At the an independent-particle absorption spectrum (r2SCAN, shifted to G0W0's gap) level, La2 O4 S1 Ti1 in Imm2, no. 44 shows a spread in the absorption edge across light polarizations of 0.16 eV and a theoretical optical absorption edge minus bandgap of 0.12 eV.